Calculated properties

* MgMoRu2 intermetallic in P4/mmm: r2SCAN meta-GGA average Bader volume of Mg 5.1 Å^3, average Bader volume of Mo 13.2 Å^3, average Bader volume of Ru 20.4 Å^3
* terbium rhodium carbide TbRh3C in Pm-3m: r2SCAN meta-GGA average Bader volume of Tb 14.5 Å^3, average Bader volume of Rh 16.4 Å^3, average Bader volume of C 7.7 Å^3
* lanthanum sesquisulfide in I-42d: r²SCAN+rVV10 average Bader volume of La 20.4 Å^3, average Bader volume of S 27.8 Å^3
* V4W4Mo in I4/mmm: r2SCAN meta-GGA average Bader volume of V 11.6 Å^3, average Bader volume of W 17.7 Å^3, average Bader volume of Mo 15.0 Å^3
* TaNb2Fe intermetallic in I4/mmm: r2SCAN meta-GGA average Bader volume of Ta 17.4 Å^3, average Bader volume of Nb 16.4 Å^3, average Bader volume of Fe 15.2 Å^3
* Ba2V4Te3O18 in C2/c: r2SCAN meta-GGA average Bader volume of Ba 24.1 Å^3, average Bader volume of V 7.4 Å^3, average Bader volume of Te 17.3 Å^3, average Bader volume of O 15.6 Å^3
* La2IrSn2 in C2/m: r2SCAN meta-GGA average Bader volume of La 24.4 Å^3, average Bader volume of Ir 28.8 Å^3, average Bader volume of Sn 32.2 Å^3
* Cm3Re2O10 in C2/m: r2SCAN meta-GGA average Bader volume of Cm 16.7 Å^3, average Bader volume of Re 9.4 Å^3, average Bader volume of O 12.2 Å^3